Calculated properties

AuCoSe2 [P63/mmc] | BLYP+U | mean atomic volume: 22.0 A^3/atom
Sc3Ge7 [Cmmm] | DFT (r2SCAN) | average Bader charge of Sc: 1.49 e | average Bader charge of Ge: -0.64 e
PbCl₂ (lead chloride) [#11] | DFT (PBEsol) (remark: without LO-TO splitting) | highest Γ-point phonon frequency: 191 cm^-1
Sr3P2 [Ia-3] | r²SCAN+rVV10 shifted to the HSE06 gap | long-wavelength limit of the optical refractive index n_∞: 2.39 | high-frequency relative permittivity: 5.69 | index of refraction at 589 nm: 2.76 | energy at which direct absorption first reaches 1 per micrometre: 2.41 eV | calculated absorption onset relative to the band gap: 0.38 eV | energy at which direct absorption first reaches 10 per micrometre: 2.65 eV